DFT results

With r2SCAN meta-GGA, we obtain for the (110) surface of Ti3Sn7O20 (Cmmm) (ending in 5 O over Ti2Sn3, from the bulk band edges) a surface ionisation energy of 8.0 eV.
With r2SCAN+rVV10, we obtain for the (01-12) surface of delafossite CuFeO2 (R-3m) a surface ionisation energy of 5.0 eV.
Calculations on the (10-1) facet of SnCuF<sub>6</sub> (P-1, triclinic) (top layer a half layer of F, then 2 F, CuSn, 2 F and 2 F, from the bulk band edges) with r2SCAN meta-GGA yield a surface ionisation energy of 8.0 eV.
Calculations on the (01-12) facet of Zr<sub>7</sub>Ca<sub>2</sub>O<sub>16</sub> (R-3, rhombohedral) (top layer O, then O, O, Zr and Ca, from the bulk band edges) with r2SCAN meta-GGA yield a surface ionisation energy of 7.4 eV.
Calculations on the (10-14) facet of ZrLa<sub>2</sub>CaO<sub>6</sub> (R-3, rhombohedral) (top layer 2 O, then LaO, from the bulk band edges) with HSE06 hybrid DFT yield a surface ionisation energy of 6.4 eV.